Simulation summary

| Crystal | Space group | Theory | Result |
|---|---|---|---|
| Ti$_{3}$C | R-3c | PBEsol+U | volume of the conventional unit cell (hexagonal axes, Z = 6) 357.8 Å³ |
| Na2TiF6 | P-3m1 | GGA-PBE | volume of the conventional unit cell (9 atoms) 119.8 Å³; volume per atom 13.31 Å³ |
| K$_{2}$CuF$_{4}$ | Cmce | r²SCAN | volume of the conventional unit cell 432.3 Å³; number of atoms in the cell 28 |
| NdPtSb | P6$_{3}$mc | GGA-PBEsol | volume of the conventional unit cell 140.2 Å³; number of formula units Z 2; volume per atom 23.36 Å³ |
| PbSn$_{4}$SeTe$_{4}$ | I4/mmm | MACE-MPA-0 (machine-learned potential) | volume of the conventional unit cell (Z = 2) 644.0 Å³; volume per atom 32.20 Å³ |
| La$_{2}$Zn$_{6}$Ge$_{3}$ | P-62m | r²SCAN | volume of the conventional unit cell (11 atoms) 210.9 Å³ |
| BaCuAuF$_{6}$ | C2 | GGA-PBEsol | volume of the conventional unit cell 282.7 Å³; number of atoms in the cell 18 |
| alpha-Co | P6$_{3}$/mmc | MEAM (force field) | volume of the conventional unit cell 22.10 Å³; number of atoms in the cell 2 |